Compound	Symmetry	Functional	Result
C16H14Br2CuN2O4	#15	r²SCAN+rVV10	first-neighbor distance r(H–C) 1.08 angstrom; first-neighbor distance r(N–C) 1.29 angstrom; first-neighbor distance r(C–O) 1.30 angstrom; nearest-neighbour C–C distance 1.37 angstrom; first-neighbor distance r(N–O) 1.40 angstrom; first-neighbor distance r(C–Br) 1.90 angstrom
Sr3Sm2UN6	C2/m	r2SCAN meta-GGA	first-neighbor distance r(U–N) 2.24 angstrom; first-neighbor distance r(Sm–N) 2.51 angstrom; first-neighbor distance r(Sr–N) 2.65 angstrom
La2ScGe2	#127	r2SCAN meta-GGA	nearest-neighbour Ge–Ge distance 2.67 angstrom; first-neighbor distance r(Sc–Ge) 3.00 angstrom; first-neighbor distance r(La–Ge) 3.13 angstrom
Ba3AgUS6	#167	r²SCAN+rVV10	first-neighbor distance r(U–S) 2.61 angstrom; first-neighbor distance r(Ag–S) 2.87 angstrom; first-neighbor distance r(Ba–S) 3.15 angstrom
BaSr2F	#227	r²SCAN+rVV10	first-neighbor distance r(Sr–F) 2.45 angstrom; first-neighbor distance r(Ba–Sr) 4.70 angstrom
CrNbO4 (chromium orthoniobate)	#12	r²SCAN+U	first-neighbor distance r(Nb–O) 1.79 angstrom; first-neighbor distance r(Cr–O) 1.91 angstrom
NdTl	#221	r2SCAN meta-GGA	first-neighbor distance r(Nd–Tl) 3.37 angstrom
Mg2Ir2Ge	#15	r2SCAN meta-GGA	first-neighbor distance r(Ir–Ge) 2.39 angstrom; first-neighbor distance r(Mg–Ir) 2.73 angstrom
Ca2Ir2InGe3	Cm	r2SCAN meta-GGA	first-neighbor distance r(Ir–Ge) 2.50 angstrom; first-neighbor distance r(Ir–In) 2.74 angstrom; first-neighbor distance r(Ca–Ir) 2.93 angstrom
YSc3Au4	#166	r2SCAN meta-GGA	first-neighbor distance r(Sc–Au) 2.80 angstrom; first-neighbor distance r(Y–Au) 3.06 angstrom
PdPt6Zn2	#12	r2SCAN meta-GGA	first-neighbor distance r(Pd–Zn) 2.69 angstrom; first-neighbor distance r(Pt–Zn) 2.71 angstrom
NdMn4Al8	#139	r2SCAN meta-GGA	nearest-neighbour Mn–Mn distance 2.56 angstrom; first-neighbor distance r(Mn–Al) 2.59 angstrom; first-neighbor distance r(Nd–Al) 3.09 angstrom
Sr3Ir7Zn2	#166	r2SCAN meta-GGA	first-neighbor distance r(Ir–Zn) 2.59 angstrom; nearest-neighbour Ir–Ir distance 2.67 angstrom; first-neighbor distance r(Sr–Ir) 3.11 angstrom; first-neighbor distance r(Sr–Zn) 3.15 angstrom
SrAuGa	#44	r2SCAN meta-GGA	first-neighbor distance r(Au–Ga) 2.68 angstrom; first-neighbor distance r(Sr–Ga) 3.20 angstrom; first-neighbor distance r(Sr–Au) 3.23 angstrom
BaLaZn2Ge2	#164	r2SCAN meta-GGA	first-neighbor distance r(Zn–Ge) 2.50 angstrom; first-neighbor distance r(La–Zn) 3.25 angstrom; first-neighbor distance r(Ba–Ge) 3.55 angstrom
La3Ag2Sn4	#12	r2SCAN meta-GGA	first-neighbor distance r(Ag–Sn) 2.77 angstrom; first-neighbor distance r(La–Ag) 3.27 angstrom; first-neighbor distance r(La–Sn) 3.30 angstrom
CeVAsO	#129	r2SCAN meta-GGA	first-neighbor distance r(Ce–O) 2.32 angstrom; first-neighbor distance r(V–As) 2.53 angstrom
C3H5N4NaO6	#14	r²SCAN+rVV10	first-neighbor distance r(N–H) 1.03 angstrom; first-neighbor distance r(C–H) 1.07 angstrom; first-neighbor distance r(O–N) 1.24 angstrom; first-neighbor distance r(Na–O) 2.41 angstrom
La3Sn2O	Pnma	r2SCAN meta-GGA	first-neighbor distance r(La–O) 2.37 angstrom; first-neighbor distance r(La–Sn) 3.26 angstrom
Na2HgMnBr6	R3	r²SCAN+U+rVV10	first-neighbor distance r(Mn–Br) 2.65 angstrom; first-neighbor distance r(Hg–Br) 2.75 angstrom; first-neighbor distance r(Na–Br) 2.87 angstrom
PtVTe2	#14	r²SCAN+rVV10	first-neighbor distance r(Pt–Te) 2.60 angstrom; first-neighbor distance r(V–Te) 2.73 angstrom
Mg2ScCr3S8	#166	r2SCAN meta-GGA	first-neighbor distance r(Mg–S) 2.42 angstrom; first-neighbor distance r(Cr–S) 2.43 angstrom; first-neighbor distance r(Sc–S) 2.55 angstrom
HgMn(SeO4)2	#12	r²SCAN+U	first-neighbor distance r(Se–O) 1.62 angstrom; first-neighbor distance r(Mn–O) 2.09 angstrom; first-neighbor distance r(Hg–O) 2.17 angstrom
Ta5AlP2	#140	r2SCAN meta-GGA	first-neighbor distance r(Ta–P) 2.54 angstrom; first-neighbor distance r(Ta–Al) 2.77 angstrom